DFT results

Compound; Space group; Method; Result
KOH·4H2O; P21/c; r2SCAN+rVV10; "zz component of the K electric-field-gradient tensor in its principal axis system 2.65 ×10²¹ V/m²; potassium electric field gradient (EFG) asymmetry parameter 0.49; absolute value of the nuclear quadrupole coupling constant of potassium 3.87 MHz; highest ν_NQR(K) 2.01 MHz"
Li2Zr2Pt2GaAl; P-4m2; DFT-r2SCAN; "absolute value of the nuclear quadrupole coupling constant of gallium 1.25 MHz; highest ν_NQR(Ga) 0.624 MHz; zz component of the Al electric-field-gradient tensor in its principal axis system -0.093 ×10²¹ V/m²; aluminum electric field gradient (EFG) asymmetry parameter 0.00; absolute value of the nuclear quadrupole coupling constant of aluminum 0.330 MHz; highest ν_NQR(Al) 0.099 MHz"